{"formula": "MgPtZn11", "sg": "#12", "xc": "r2SCAN", "unscreened Drude ħω_p [eV]": 6.16, "smallest principal value of unscreened ħω_p [eV]": 5.73, "lowest plasmon energy ħω_pl [eV]": 12.44, "plasmonic quality factor −ε1/ε2 at 633 nm": 0.78, "solar absorptance at zero transmittance [%]": 23, "light transmittance τv of a 10 nm layer [%]": 15}
{"formula": "V4CrRu", "sg": "#65", "xc": "r2SCAN", "unscreened Drude ħω_p [eV]": 5.40, "smallest principal value of unscreened ħω_p [eV]": 4.84, "lowest plasmon energy ħω_pl [eV]": 10.65, "solar absorptance at zero transmittance [%]": 36, "light transmittance τv of a 10 nm layer [%]": 11, "spectral width of the indefinite-permittivity range [eV]": 0.00}
{"formula": "Y6Ge2TeSe3", "sg": "C2/m", "xc": "r²SCAN+rVV10", "unscreened Drude ħω_p [eV]": 3.59, "smallest principal value of unscreened ħω_p [eV]": 3.06, "lowest plasmon energy ħω_pl [eV]": 16.08, "solar absorptance at zero transmittance [%]": 62, "light transmittance τv of a 10 nm layer [%]": 48, "spectral width of the indefinite-permittivity range [eV]": 0.00}
{"formula": "IrAuZn2", "sg": "#123", "xc": "r2SCAN", "unscreened Drude ħω_p [eV]": 5.88, "smallest principal value of unscreened ħω_p [eV]": 5.43, "lowest plasmon energy ħω_pl [eV]": 16.21, "plasmonic quality factor −ε1/ε2 at 633 nm": 0.53, "solar absorptance at zero transmittance [%]": 37, "light transmittance τv of a 10 nm layer [%]": 28}
{"formula": "Y3CuGa3", "sg": "#12", "xc": "r2SCAN", "unscreened Drude ħω_p [eV]": 2.35, "smallest principal value of unscreened ħω_p [eV]": 1.80, "lowest plasmon energy ħω_pl [eV]": 13.59, "plasmonic quality factor −ε1/ε2 at 633 nm": 0.17, "solar absorptance at zero transmittance [%]": 47, "light transmittance τv of a 10 nm layer [%]": 36}
{"formula": "YPdPt4", "sg": "#216", "xc": "r2SCAN", "unscreened Drude ħω_p [eV]": 4.17, "solar absorptance at zero transmittance [%]": 34, "light transmittance τv of a 10 nm layer [%]": 15, "average interband contribution to Im(ε) in the 800–2500 nm range": 49}
{"formula": "Zr4CuZn", "sg": "#97", "xc": "r2SCAN", "unscreened Drude ħω_p [eV]": 3.03, "smallest principal value of unscreened ħω_p [eV]": 2.69, "lowest plasmon energy ħω_pl [eV]": 16.11, "plasmonic quality factor −ε1/ε2 at 633 nm": 0.45, "solar absorptance at zero transmittance [%]": 35, "light transmittance τv of a 10 nm layer [%]": 22}
{"formula": "Y3NiPt2In3", "sg": "#189", "xc": "r2SCAN", "unscreened Drude ħω_p [eV]": 3.95, "smallest principal value of unscreened ħω_p [eV]": 3.10, "solar absorptance at zero transmittance [%]": 44, "light transmittance τv of a 10 nm layer [%]": 23, "average interband contribution to Im(ε) in the 800–2500 nm range": 25}